Computed values

Within DFT-r2SCAN, TaCo3 (space group R-3m) is found to have a volume of the unit cell (hexagonal axes, 36 atoms) of 426.2 Å³.
Within PW91, CaF2 (space group P42/mnm) is found to have a cell volume V (6 atoms) of 96.91 Å³.